CaCd2P2 (P-3m1, trigonal) was studied in r²SCAN, where its density-of-states mass of the electrons equals 0.18 mₑ, its electron mass in the lightest direction equals 0.15 mₑ, its electron mass in the heaviest direction equals 0.39 mₑ, its electrons' distance to the next band at their edge equals 0.14 eV, its density-of-states mass of the holes equals 0.92 mₑ and its hole mass in the lightest direction equals 0.45 mₑ. NaZr2N3 (Immm) was studied in PBEsol, of the electrons alone, at long wavelengths, where its refractive index equals 3.193 and its birefringence equals 0.460. CeBC (C2/m, monoclinic) was studied in r²SCAN, where its magnetic moment equals 0.00 μB per atom. Within GFN1-xTB (tight binding), zinc-blende AlP (ε_biax = -0.8% in the (110) plane) is found to have a lowest optical phonon at the zone centre (negative if imaginary) of 372.6 cm⁻¹. Within r²SCAN, Pb2YSbO6 (C2/c, monoclinic) is found to have a shear modulus of 58 GPa and a Young's modulus of 149 GPa. A sheet of CoTe2 (two layers, parallel, Te over Co) was studied in rev-vdW-DF2, where its density of states within about 0.2 eV of the Fermi level equals 0.570 states/eV per atom. Within PBE linear response, Monte Carlo, Co3Ga (Fm-3m, cubic) (transition: Curie) is found to have a Curie temperature by linear response of 906 K. Within r²SCAN, Y2AsS (R-3m, rhombohedral) is found to have a width of the clear window above the lowest plasmon of 0.26 eV, a width of the hyperbolic range of photon energy of 0.00 eV, a chroma C* of 17, a lightness L* of 47, a redness a* of -6 and a yellowness b* of -16.